{"formula": "C10H14N2O5", "sg": "P1", "xc": "r2SCAN+rVV10", "electrons per atom (filled shells, C 2p)": 2.6, "band centre from the valence band top (filled shells, C 2p) [eV]": -5.28, "electrons per atom (filled shells, H 1s)": 0.6, "band centre from the valence band top (filled shells, H 1s) [eV]": -5.44, "electrons per atom (filled shells, O 2p)": 4.7, "band centre from the valence band top (filled shells, O 2p) [eV]": -3.38}
{"formula": "BaMn₂O(PO₄)₂", "sg": "C2", "xc": "r2SCAN+U", "formation energy [eV/atom]": -2.57}